Calculated properties

When LiC2O2 [C2/m] is calculated with OFR2, the unit cell volume (Z = 4) is 216.5 Å³.

We ran r2SCAN+rVV10 on gamma-Ge3N4 [Fd-3m] and found that its unit cell volume (Z = 8) is 551.6 Å³.

When Zn2Sc2CP2 [P-6m2] is calculated with PET-OMAD-S (machine-learned potential), the unit cell volume is 115.8 Å³ and the number of formula units Z is 1.

We ran r²SCAN on FeVSi [Amm2] and found that its unit cell volume is 220.3 Å³ and its number of formula units Z is 6.

When MoTa [Pm-3m] is calculated with r²SCAN, the unit cell volume (2 atoms) is 33.24 Å³ and the volume per atom is 16.62 Å³.

When In2SiS [R3m] is calculated with LDA, the unit cell volume (hexagonal axes) is 315.0 Å³ and the number of formula units Z is 3.

We ran GGA-PBEsol on Ge2BO3Br [P321] and found that its unit cell volume is 114.6 Å³ and its number of formula units Z is 1.

We ran GGA-PBE on K2SiO3 [C2/c] and found that its unit cell volume (Z = 4) is 450.4 Å³.

We ran GGA-PBEsol on Al6WMoTi4 [C2/m] and found that its unit cell volume is 369.1 Å³ and its number of formula units Z is 2.

When Y3SbAs2 [P-3m1] is calculated with r2SCAN+rVV10, the unit cell volume (6 atoms) is 156.3 Å³.

We ran r2SCAN+rVV10 on CdFr4P2 [R-3m] and found that its unit cell volume (hexagonal axes) is 967.7 Å³ and its number of formula units Z is 3.

We ran r²SCAN on IrSiAsP [P2_1] and found that its unit cell volume is 541.8 Å³ and its number of atoms in the cell is 32.